{"compound": "Ru₃W", "space_group": "Imm2", "method": "r²SCAN", "interband contribution to ε_2 at 0.5 eV": 109, "interband contribution to ε_2 at 0.75 eV": 67, "interband contribution to ε_2 at 1 eV": 45, "interband contribution to ε_2 at 1.25 eV": 44, "interband contribution to ε_2 at 1.5 eV": 42, "interband contribution to ε_2 at 2 eV": 42}
{"compound": "BiTe₂Br₄", "space_group": "P-1", "method": "HSE06+D3", "computed band-gap energy [eV]": 1.57}
{"compound": "LaBaAs₂S₆", "space_group": "P2₁/c", "method": "r2SCAN+rVV10", "Ba-site V_zz [×10²¹ V/m²]": 6.83, "Ba-site field-gradient asymmetry parameter": 0.46, "abs(C_Q) for Ba [MHz]": 39.0, "highest ν_NQR(Ba) [MHz]": 20.2, "La-site V_zz [×10²¹ V/m²]": -8.85, "La-site field-gradient asymmetry parameter": 0.73}
{"compound": "Sn₃CdCaO₈", "space_group": "Cm", "system": "cell parameters taken from SrCaSn₃O₈", "method": "B3LYP", "computed band-gap energy [eV]": 3.59}
{"compound": "Ga₉La₁₂Ge₁₁", "space_group": "Amm2", "method": "r²SCAN", "average net Bader charge per La atom [e]": 1.38, "average net Bader charge per Ga atom [e]": -0.59, "average net Bader charge per Ge atom [e]": -1.02}
{"compound": "Mn2Hf(CN2)N2", "space_group": "P2/c", "method": "r²SCAN", "mean atomic volume [A^3/atom]": 11.2}
{"compound": "PdRb₂Br₄", "space_group": "I4/mmm", "method": "DSH", "computed lowest direct bandgap [eV]": 5.083}
{"compound": "Ge₃TeSe₈", "space_group": "R-3m", "system": "cell parameters taken from Sn₃TeSe₈", "method": "rVV10", "min. optical phonon freq. at Γ (imag. as negative) [cm⁻¹]": 49.17}
{"compound": "La5Si3 on ZnO(0001)", "method": "r²SCAN", "interface energy E_int [J/m2]": -4.06}
{"compound": "AgRhRb₂H₆", "space_group": "P-3m1", "method": "r²SCAN", "H 1s orbital occupancy per atom": 1.3, "normalized first moment of the occupied H 1s projected density of states about the VBM [eV]": -2.79}
{"compound": "Rh₂NiS₄", "space_group": "Fd-3m", "system": "point defect V_Rh⁰, Rh-rich conditions", "method": "r²SCAN", "unrelaxed E_form [eV]": 3.10}
{"compound": "BaInBO₃F₂", "space_group": "P6₃/m", "system": "point defect V_Ba⁰, Ba-rich conditions", "method": "r²SCAN", "unrelaxed E_form [eV]": 13.24, "change in net magnetic moment [μB]": 2}
{"compound": "InCoTlCl₆", "space_group": "C2", "method": "r2SCAN+U+rVV10", "effective hole mass along a direction tilted 13° from the normal to the a–b plane [mₑ]": 0.81, "hole mass 13° off the a-axis [mₑ]": 1.7, "hole effective mass along the b axis [mₑ]": 1.8}
{"compound": "Ca3Ga3Ge3O14", "space_group": "P321", "method": "r²SCAN", "shear modulus μ [GPa]": 37.3, "elastic modulus [GPa]": 101, "Poisson's coefficient ν": 0.35, "ρ [g/cc]": 4.49, "B [GPa]": 111, "elastic anisotropy index Aᵁ": 0.43}
{"compound": "C₁₃H₁₄CuN₄O₂S", "space_group": "P-1", "method": "r2SCAN+rVV10", "energy above the convex hull [meV/atom]": 237, "cohesion energy [eV/atom]": 4.83, "ρ [g/cc]": 1.74}
{"compound": "Mg3Pt2Zn", "space_group": "Cmmm", "method": "r²SCAN", "Pt 5d projected DOS at the Fermi level (states/eV per Pt atom)": 0.19, "Zn 3d projected DOS at the Fermi level (states/eV per Zn atom)": 0.006}
{"compound": "Bi₅In₄", "space_group": "C2/m", "method": "r2SCAN+rVV10", "computed band-gap energy [eV]": 0.00}
{"compound": "ScWN2", "space_group": "P63/mmc", "method": "r²SCAN", "ρ [g/cc]": 10.25, "cohesion energy [eV/atom]": 6.55, "DOS at E_F [per eV per atom]": 0.68}
{"compound": "ZnAgCa₂", "space_group": "Amm2", "method": "r²SCAN", "volume-normalised absorption cross-section of a small spherical particle in water over 400–700 nm [μm²/μm³]": 39, "volume-normalised absorption cross-section of a small spherical particle in water over 700–1350 nm [μm²/μm³]": 4.5}
{"compound": "C₄H₂₀N₄O₆P₂Zn", "space_group": "P2₁/c", "method": "r2SCAN+rVV10", "bulk modulus B_0 [GPa]": 30}
{"compound": "SrPuP₂O₈", "space_group": "C2/m", "method": "r2SCAN+U", "O 2p orbital occupancy per atom": 5.0, "normalized first moment of the occupied O 2p projected density of states about the VBM [eV]": -2.70}
{"compound": "Ga₃Ni₂Sc", "space_group": "P6/mmm", "method": "r²SCAN", "interband contribution to ε_2 at 0.5 eV": 83, "interband contribution to ε_2 at 0.75 eV": 35, "interband contribution to ε_2 at 1 eV": 17, "interband contribution to ε_2 at 1.25 eV": 10, "interband contribution to ε_2 at 1.5 eV": 9.6, "interband contribution to ε_2 at 2 eV": 17}
{"compound": "BaSrAl2", "space_group": "Amm2", "method": "r²SCAN", "Ba-site V_zz [×10²¹ V/m²]": -2.92, "Ba-site field-gradient asymmetry parameter": 0.75, "abs(C_Q) for Ba [MHz]": 16.6, "highest ν_NQR(Ba) [MHz]": 9.07, "Sr-site V_zz [×10²¹ V/m²]": 1.62, "Sr-site field-gradient asymmetry parameter": 0.03}
{"compound": "GaNi₉Ti₂", "space_group": "P4/mmm", "method": "r²SCAN", "average QTAIM atomic volume of Ti [Å^3]": 8.8, "average QTAIM atomic volume of Ni [Å^3]": 11.8, "average QTAIM atomic volume of Ga [Å^3]": 11.0}